When AsBr6Li2Tl in R-3 is calculated with HSE, the cell volume V (hexagonal axes) is 947.3 Å³ and the number of atoms in the cell is 30.

We ran PET-OMAD-S (machine-learned potential) on Pb2SnNb3O9 in P-3m1 and found that its cell volume V is 197.7 Å³ and its number of formula units Z is 1.

We ran r²SCAN on AuLaSr2 in Amm2 and found that its unit cell volume is 338.6 Å³ and its number of atoms in the cell is 8.

We ran HSE on IrNbPb in F-43m and found that its unit cell volume is 245.0 Å³ and its number of formula units Z is 4.